Simulation summary

According to HSE06 hybrid DFT, CsTl2V3F12 [R-3m, #166] has a highest V on-site moment magnitude within atom-centered spheres of 1.52 μ_B.
According to HSE06 hybrid DFT, the (101) facet of Sr2Sn [Pnma, #62] (terminated by Sr over Sn, from the bulk band edges) has a surface ionization energy of 3.07 eV.
At the r2SCAN+rVV10 with HSE06 band edges level, the Ag2GeS3 (100)/Ca3PN (110) heterojunction shows a barrier height for holes going from Ag2GeS3 to Ca3PN of -1.40 eV and a barrier height for electrons going from Ca3PN to Ag2GeS3 of -1.40 eV.
At the r2SCAN with HSE06 band edges level, F_Se in ordered ZnSe0.2S0.8 [I-4m2, #119] (at the allowed chemical potentials that minimize its formation energy) shows an energy of defect formation with the Fermi level at the gap centre of 0.91 eV.